Simulation summary

Q: What does r2SCAN meta-GGA give for Ir4NiV5 (P4/mmm)?
A: The magnetic moment is 3.88 μB per formula unit.

Q: What does DFT (PBE) give for Fe2GeSi (P21) (remark: other calculations of this phase find no net moment)?
A: The magnetic moment is 2.01 μB per formula unit.

Q: What does r2SCAN meta-GGA give for ZnCa2As2 (Ibam)?
A: The magnetic moment per formula unit is 0.00 μB.

Q: What does DFT (PBEsol) give for MnAg2SiSSe3 (Cm) (remark: another spin order may be lower)?
A: The magnetic moment is 5.00 μB/formula unit.

Q: What does DFT-LDA give for VWS2Se2 (P3m1)?
A: The net magnetic moment is 0.40 μB per formula unit.

Task: estimate the r2SCAN+rVV10 result for SnMgSrF6 (Cmc2_1).
Answer: net magnetic moment 0.00 μB per formula unit

Task: estimate the vdW-DF2 result for V4SeS7 (R3m) (remark: another spin order may be lower).
Answer: total magnetic moment per formula unit 4.03 μB

Task: estimate the r2SCAN meta-GGA result for Y2CAs (I-42d).
Answer: magnetic moment 0.00 μB/formula unit

Task: estimate the r2SCAN meta-GGA result for MnK2BH6 (P-3m1).
Answer: net moment 0.00 μB/formula unit

Q: What does DFT (PBE) give for AlMn2C2 (Cmmm) (remark: another spin order may be lower)?
A: The total spin moment per formula unit is 1.04 μB.

Task: estimate the r2SCAN meta-GGA result for Ba2TeCl3 (I4/mmm).
Answer: total magnetic moment per formula unit 0.00 μB

Task: estimate the AM05+U+SOC result for FeSc2CaO6 (R-3) (remark: another spin order may be lower).
Answer: total magnetic moment 4.00 μB per formula unit